Computed values

* triclinic Ag16SbSe32Y15 (No. 1): GGA-PBEsol computed band gap 1.06 eV